Computed values

According to Boltzmann equation in the hybrid HSE06, LaCu2CmO4 in R-3m, #166 (temperature: 300, grain: 50) has a mean frequency-normalised phonon linewidth at 300 K from HSE06 Boltzmann transport of 3.02 % and a relative coherence contribution to the lattice thermal conductivity at 300 K (BTE, HSE06) of 1.88 %.